First-principles data

- Nb₁₄S₅ (Pnma): r²SCAN DOS(EF) 0.50 per eV per atom
- Ti4Pd5Zn (P4/mmm): r²SCAN TMF 319 K, bandwidth of spin-wave excitations 569 meV
- Sc₂OSe₂ (C2/m): r²SCAN ratio of bulk modulus to shear modulus 1.80, vl 5.21 km/s, S-wave velocity VS 2.94 km/s, mean sound velocity vm 3.27 km/s, Debye temperature TD 357 K, minimum phonon thermal conductivity 0.83 W/(m K)
- TiNb₂Ga₃ (Cmmm): PBEsol E_form -0.38 eV per atom